Computed values

* magnesium zirconium copper germanide (Mg2ZrCu4Ge) (P4/mmm): GGA-PBEsol volume of the unit cell (8 atoms) 120.5 Å³
* Cd3S2Se (P63mc): GGA-PBEsol volume of the unit cell 309.7 Å³, number of formula units Z 2, volume per atom 25.81 Å³
* NbTa2AsP2 (Amm2): r2SCAN+D3(BJ) volume of the unit cell 193.7 Å³, number of atoms in the cell 12
* ordered Ba1.5Sr0.5H3NSe6 (P-6): GGA-PBE volume of the unit cell (24 atoms) 586.4 Å³
* Sn3Se5S (R3): PET-OMAD-S+D3(BJ) (machine-learned potential) volume of the unit cell (hexagonal axes) 620.7 Å³, number of formula units Z 3
* Ti-V-Mn compound Ti2V3Mn (R-3m): DFT-LDA volume of the unit cell (hexagonal axes, Z = 3) 241.9 Å³
* HfZrGe2O8 (P2): GGA-PBEsol volume of the unit cell (12 atoms) 128.3 Å³, volume per atom 10.69 Å³
* diaspore-type HGaO2: PET-OMAD-S+D3(BJ) (machine-learned potential) volume of the unit cell (Z = 4) 128.3 Å³
* barium gallium hydride (BaGaH5) (Pmn21): r²SCAN volume of the unit cell (Z = 2) 196.4 Å³
* lead tin titanium oxide (Pb2SnTiO6) (R3m): WC volume of the unit cell (hexagonal axes, 30 atoms) 393.1 Å³, volume per atom 13.10 Å³
* Ta-Mo-W-Rh compound Ta6MoW4Rh (Imm2): HSE volume of the unit cell (Z = 2) 397.1 Å³, volume per atom 16.55 Å³
* cubic NaClO3: PET-OMATPES (a learned potential that was trained on r2SCAN), at its own relaxed structure and not DFT's volume of the unit cell (Z = 4) 274.6 Å³
* yttrium nickel boride (Y2Ni5B4) (C2/m): r²SCAN volume of the unit cell 259.2 Å³, number of atoms in the cell 22, volume per atom 11.78 Å³
* CdN4H10S2O8 (P-1): r2SCAN+rVV10 volume of the unit cell (Z = 1) 222.8 Å³, volume per atom 8.910 Å³
* Na5(BrO3)4F·2H2O (I4): r2SCAN+rVV10 volume of the unit cell (56 atoms) 856.2 Å³
* MnB2 (P6/mmm): vdW-DF-cx (remark: not the ground state) volume of the unit cell 22.36 Å³, number of atoms in the cell 3
* TaCo2Ni (R-3m): SevenNet-0 (machine-learned potential) volume of the unit cell (hexagonal axes) 436.3 Å³, number of formula units Z 9
* hafnium phosphide (Hf3P4) (Cmmm): r2SCAN+rVV10 volume of the unit cell 278.9 Å³, number of formula units Z 2, volume per atom 19.92 Å³
* V-Co-Al compound VCo4Al5 (P4/mmm): r2SCAN+rVV10 volume of the unit cell 117.6 Å³, number of atoms in the cell 10
* ordered Mg0.5Zn0.5S0.5Se0.5 (P3m1): r²SCAN volume of the unit cell 90.92 Å³, number of atoms in the cell 4, volume per atom 22.73 Å³
* cesium potassium iodide (CsK2I3) (P-3m1): GGA-PBEsol volume of the unit cell (6 atoms) 281.6 Å³
* Ba2CdO2S (P63mc): r²SCAN volume of the unit cell (12 atoms) 278.8 Å³, volume per atom 23.23 Å³
* Al8SiO14 (Pmc21): r²SCAN volume of the unit cell 519.3 Å³, number of formula units Z 2
* LiMgCdScTe4 (C2): GGA-PBEsol volume of the unit cell 530.9 Å³, number of formula units Z 2